Sc5ZrCo4 [Cm] was studied in r²SCAN, where its volume of the unit cell equals 359.6 Å³, its number of atoms in the cell equals 20 and its volume per atom equals 17.98 Å³.
Within Stillinger-Weber (force field), ZnHg₄Se₂Te₃ [Imm2, no. 44] is found to have a conventional cell volume of 605.0 Å³ and a number of formula units Z of 2.
AlGaLi₂O₄ [Pc, no. 7] was studied in PBE+D4, where its unit cell volume (16 atoms) equals 167.9 Å³.
SnP [R3m] was studied in rVV10 (remark: doubtful: it relaxed to a cell whose proportions differ from the given one's by over 8%), where its unit cell volume (hexagonal axes, Z = 6) equals 331.1 Å³.
Within MACE-MPA-0 (machine-learned potential), SnGeSe₄ [C2, no. 5] is found to have a cell volume V of 371.0 Å³ and a number of formula units Z of 2.
Li2CdIn [F-43m] was studied in MACE-MPA-0 (machine-learned potential), where its conventional cell volume (16 atoms) equals 307.7 Å³.
Hg₃Na₂K₃ [P6₃/mcm, no. 193] was studied in r2SCAN+rVV10, where its cell volume equals 548.5 Å³, its number of formula units Z equals 2 and its volume per atom equals 34.28 Å³.
ordered In₀.₈Al₀.₂As [R3m, no. 160] was studied in GGA-PBE, where its cell volume (hexagonal axes) equals 850.2 Å³ and its number of atoms in the cell equals 30.
Within MACE-MPA-0 (machine-learned potential), KMgCuSe2 [P2/c] is found to have a cell volume V of 276.2 Å³ and a number of atoms in the cell of 10.
Within HISS, Zn₃Hg₂Pt [P4/mmm, no. 123] is found to have a volume of the unit cell of 103.4 Å³ and a number of formula units Z of 1.
Within MACE-MPA-0 (machine-learned potential), cobalt monoaluminide (CoAl) [P6/mmm, no. 191] is found to have a unit cell volume (Z = 3) of 82.91 Å³ and a volume per atom of 13.82 Å³.
Within HSE, In4BAs3Sb2 [Cm] is found to have a volume of the conventional unit cell (20 atoms) of 543.8 Å³ and a volume per atom of 27.19 Å³.
Within r²SCAN, WFe4 [I4/m] (remark: doubtful) is found to have a unit-cell volume (10 atoms) of 111.7 Å³.
full-Heusler AlVMn₂ was studied in BEEF-vdW, where its unit cell volume (Z = 4) equals 197.9 Å³ and its volume per atom equals 12.37 Å³.
Within PET-MAD-S 1.6+D3(BJ) (machine-learned potential), C₈H₈Br₄ [P2₁/c, no. 14] is found to have a unit-cell volume (40 atoms) of 520.4 Å³.
Co₂FeCrB₂ [Fmm2, no. 42] was studied in GGA-PBE, where its conventional cell volume (Z = 4) equals 213.1 Å³.